Calculated properties

ZnGaAlO4 (Imma) was studied in fully quasi-harmonic phonons in HSE06 (with r²SCAN's k-mesh correction), where its average linear thermal expansion coefficient at 300 K (HSE06, full QHA) equals 6.4 ppm/K.
Within r²SCAN, Ag2Au8Al (C2/m) is found to have a shear modulus μ of 23.2 GPa, a Young's modulus of 66.0 GPa, a Poisson ratio of 0.42, a ρ of 16 g cm⁻³, an inverse volume compressibility of 141 GPa and a Ranganathan–Ostoja-Starzewski anisotropy index of 1.6.
Within r²SCAN, La2VIr3Ge4 (P-4m2) is found to have an Ir–Ge nearest-neighbor distance of 2.50 Å, a V–Ge nearest-neighbor distance of 2.55 Å and a La–Ge nearest-neighbor distance of 3.30 Å.
Within r²SCAN, SrRhPtGa2 (P4/nmm) is found to have an average Bader volume of Sr of 17.7 Å3, an average Bader volume of Rh of 21.3 Å3, an average Bader volume of Pt of 27.5 Å3 and an average Bader volume of Ga of 15.1 Å3.
Within r²SCAN+rVV10, RbIrHCl6 (Pm) is found to have a separation of the two highest valence bands in the VBM spin channel of 0.02 eV.
Within r²SCAN, La2Pt3Zn2 (Cmcm) is found to have a reflectance trough wavelength of 510 nm and a R at the reflectance dip of 45 %.
Within r²SCAN, KAuO2 (Cmcm) (biaxial ε∥ = +1.5%, (001) plane) is found to have a lowest zone-center optical phonon frequency (negative if imaginary) of 87.13 cm⁻¹, a mean electronic dielectric constant ε∞ of 3.418 and a zero-frequency electronic refractive index (directional average) of 1.849.
Within r²SCAN, CaSc3Ag4 (P4/mmm) is found to have a lightness in the CIE L*a*b* color space of 72, an a* of 3, a CIELAB b* (+ yellow, − blue) of 8 and a C* (CIELAB color) of 9.